monoclinic hafnium oxide in P2₁/c, (Si_{Hf} + Fᵢ) complex by HSE06 (remark: Si_Hf–F_i(+2) can rearrange into a lower defect; Si_Hf–F_i can rearrange into a lower defect; the host may rearrange around Si_Hf–F_i(+2); another spin is within 0.1 eV) => magnetic moment (q = +2) 1 Bohr magnetons
α-alumina, (Ca_{Al} + V_{O}) complex by HSE06 => magnetic moment (q = +2) 1 Bohr magnetons, magnetic moment (q = +1) 0 Bohr magnetons, magnetic moment (q = 0) 1 Bohr magnetons, magnetic moment (q = -1) 0 Bohr magnetons
4H-SiC in P63mc, vanadium (V, which isn't a vacancy) on Si's site next to interstitial C by HSE06 => magnetic moment (q = +3) 0 Bohr magnetons, magnetic moment (q = +2) 1 Bohr magnetons, magnetic moment (q = 0) 1 Bohr magnetons, magnetic moment (q = -1) 0 Bohr magnetons